Computed values

## SrMgCl$_{4}$ (space group P2/c)
r2SCAN results
unit cell volume (Z = 2): 304.0 Å³
volume per atom: 25.33 Å³

## Hf2SnS5Se (space group P3m1)
r2SCAN+rVV10 results
cell volume: 206.8 Å³
number of atoms in the cell: 9
volume per atom: 22.98 Å³